Simulation summary

- Ag2CO3 (silver carbonate) (C2/c, No. 15): r²SCAN energy above hull 51 meV/atom, cohesive energy 4.45 eV/atom, density 5.92 g/cm³; vs measured: Ag2CO3 (P21/m): density 6.08 g/cm³ (298 K)
- CsMnNpS3 (P2_1/m, No. 11): r2SCAN+rVV10 energy above hull 28 meV/atom, cohesive energy 4.73 eV/atom, density 4.89 g/cm³, formation energy with spin-orbit coupling -1.635 eV/atom
- CaMgSn2Se4 (P2/m): r2SCAN+rVV10 energy above hull 94 meV/atom, cohesive energy 3.82 eV/atom, density 5.05 g/cm³, formation energy with spin-orbit coupling -1.091 eV/atom
- CaMg14TiO16 (Pmmm, No. 47): r2SCAN+U energy above hull 70 meV/atom, density 3.64 g/cm³
- NH4VBP2O8(OH) (P2_1/c, No. 14): r2SCAN+U energy above hull 0.0 meV/atom, density 2.57 g/cm³; vs measured: density 2.579 g/cm³ (monoclinic, single crystal, calculated from X-ray cell)
- Sr2InZrS5 (Cmc2_1, No. 36): r²SCAN energy above hull 94 meV/atom, cohesive energy 4.71 eV/atom, density 4.23 g/cm³
- KDy(CO3)2 (C2/c): r²SCAN (remark: 4f levels left out) energy above hull 0.0 meV/atom, density 4.12 g/cm³
- C7H4EuO5P (Pna2_1, No. 33): r2SCAN+rVV10 energy above hull 197 meV/atom, cohesive energy 5.67 eV/atom, density 2.92 g/cm³
- Ca2NiPaO6 (C2/m, No. 12): r2SCAN+U energy above hull 118 meV/atom, density 6.02 g/cm³, formation energy with spin-orbit coupling -2.945 eV/atom
- CsRb2Al3F12 (R-3m, No. 166): r²SCAN energy above hull 42 meV/atom, cohesive energy 4.92 eV/atom, density 3.73 g/cm³
- C10H6Cl4CuF2N2 (P-1): r2SCAN+rVV10 energy above hull 272 meV/atom, cohesive energy 4.77 eV/atom, density 2.03 g/cm³
- LiCa3Si2N5 (C2/c, No. 15): r²SCAN energy above hull 0.0 meV/atom, cohesive energy 5.07 eV/atom, density 3.11 g/cm³
- Cs3ScAs2 (Ibam, No. 72): r2SCAN+rVV10 energy above hull 0.0 meV/atom, cohesive energy 2.98 eV/atom, density 4.15 g/cm³
- CsLiTlSb (R3m): r2SCAN+rVV10 energy above hull 15 meV/atom, cohesive energy 2.39 eV/atom, density 5.49 g/cm³, formation energy with spin-orbit coupling -0.501 eV/atom
- FrGeF5 (Imma, No. 74): r²SCAN energy above hull 0.0 meV/atom, density 4.84 g/cm³, formation energy with spin-orbit coupling -2.827 eV/atom
- Rb2LiPbI5 (Cmc2_1, No. 36): r2SCAN+rVV10 energy above hull 3 meV/atom, cohesive energy 2.84 eV/atom, density 4.63 g/cm³, formation energy with spin-orbit coupling -1.285 eV/atom